Simulation summary

crystal, space group, method, computed min. direct gap (incl. SOC) [eV]
Rb2NaGaBi2, Ibam, r²SCAN+rVV10, 0.12
Ag1 O6 U1 V1, "P2₁/c, monoclinic", r2SCAN, 1.58